- Rh2Ni3 [I4/mmm]: PBEsol+DMFT Sommerfeld coefficient 35.770 mJ/(mol K²)
- BaCoNiP2 (1 0 0) surface [I-4m2], 5.7 Å film: PBEsol+DMFT Sommerfeld coefficient 4.600 mJ/(mol K²)
- LaMo2Si2C [P4/mmm]: PBEsol+DMFT Sommerfeld coefficient 8.046 mJ/(mol K²)
- CaCo2Si2, (100) surface slab, about 10 Å thick, with Pd for the outermost Co: PBEsol+DMFT Sommerfeld coefficient 12.120 mJ/(mol K²)
- Hf4Mn [Ibam], +0.5% biaxial strain in the (001) plane: PBEsol+DMFT Sommerfeld coefficient 21.450 mJ/(mol K²)
- TbRu2B2 [I4/mmm]: PBEsol+DMFT Sommerfeld coefficient 8.330 mJ/(mol K²)
- VW [Cmmm], (100) surface, 7.7 Å film: PBEsol+DMFT Sommerfeld coefficient 13.404 mJ/(mol K²)
- Co2GaGe [Fm-3m], +2.25% uniaxial strain along [111], other dimensions held: PBEsol+DMFT Sommerfeld coefficient 27.900 mJ/(mol K²)
- LaNiPdAs2 [F222]: PBEsol+DMFT Sommerfeld coefficient 5.205 mJ/(mol K²)
- WV3S8 [P-6m2], on the lattice of WMo3S8: PBEsol+DMFT Sommerfeld coefficient 35.71 mJ/(mol K²)
- Co3Ag4Cu [P2/m], +1.5% biaxial strain in the (001) plane: PBEsol+DMFT Sommerfeld coefficient 164.56 mJ/(mol K²)
- D022 NbPd3, -1.5% biaxial strain in the (110) plane: PBEsol+DMFT Sommerfeld coefficient 5.312 mJ/(mol K²)
- CsCl-type iron monoaluminide (FeAl), -0.8% biaxial strain in the (111) plane: PBEsol+DMFT Sommerfeld coefficient 10.828 mJ/(mol K²)
- V2Al [I4/mmm]: PBEsol+DMFT Sommerfeld coefficient 8.091 mJ/(mol K²)
- RuPtZnAl (1 1 0) surface [F-43m], 4.2 Å film: PBEsol+DMFT Sommerfeld coefficient 12.984 mJ/(mol K²)
- Ir5Rh4 [I4/mmm]: PBEsol+DMFT Sommerfeld coefficient 22.986 mJ/(mol K²)
- MoPd2Au2 [P-3m1]: PBEsol+DMFT Sommerfeld coefficient 7.655 mJ/(mol K²)
- Hf8Co2MgAg [I4/mmm]: PBEsol+DMFT Sommerfeld coefficient 27.48 mJ/(mol K²)
- MnRu2Al5 [I4/mmm]: PBEsol+DMFT Sommerfeld coefficient 51.496 mJ/(mol K²)
- NiPt [R-3m]: PBEsol+DMFT Sommerfeld coefficient 19.520 mJ/(mol K²) [expt.: Pt0.5Ni0.5 (alloy, disordered fcc, Fm-3m): Sommerfeld coefficient = 12.81 mJ/(mol K²) (polycrystal, disordered, low-temperature specific heat)]
- Ti2Ag (1 0 1) surface [I4/mmm], 5.6 Å film: PBEsol+DMFT Sommerfeld coefficient 21.729 mJ/(mol K²)
- TaWV2S8 [Pmm2]: PBEsol+DMFT Sommerfeld coefficient 30.00 mJ/(mol K²)
- Ir4CoAl5 (1 1 0) surface [P4/mmm], 4.2 Å film: PBEsol+DMFT Sommerfeld coefficient 40.38 mJ/(mol K²)
- cubic perovskite LaCuO3: PBEsol+DMFT Sommerfeld coefficient 3.290 mJ/(mol K²)
- Co3Pt2 [P-3m1], -1.5% biaxial strain in the (0001) plane: PBEsol+DMFT Sommerfeld coefficient 82.60 mJ/(mol K²)
- IrPdSi [F-43m]: PBEsol+DMFT Sommerfeld coefficient 2.646 mJ/(mol K²)
- TiFe2Ga (1 1 0) surface [Fm-3m], 8.1 Å film: PBEsol+DMFT Sommerfeld coefficient 35.472 mJ/(mol K²)
- Ba3Nb2TiO9 [P-3m1], at 10 GPa: PBEsol+DMFT Sommerfeld coefficient 13.50 mJ/(mol K²)
- Ti2MnPt2CoAl2 [C222], C222 order: PBEsol+DMFT Sommerfeld coefficient 33.920 mJ/(mol K²)
- LiRh2Mg [Fm-3m]: PBEsol+DMFT Sommerfeld coefficient 12.008 mJ/(mol K²)
- PdNi4Cu4 (1 0 0) surface [I4/mmm], 7.6 Å film: PBEsol+DMFT Sommerfeld coefficient 85.455 mJ/(mol K²)
- Fe6BSi2 [P-62m]: PBEsol+DMFT Sommerfeld coefficient 219.33 mJ/(mol K²)